First-principles data

With r²SCAN+rVV10, we obtain for Rb3PbCr2O4 (space group P1, no. 1) a cell volume V (40 atoms) of 912.8 Å³ and a volume per atom of 22.82 Å³.

With DFT (PBEsol), we obtain for ordered Sn0.5Si0.5O2 (space group F-43m, no. 216) a cell volume V of 537.7 Å³ and a number of atoms in the cell of 24.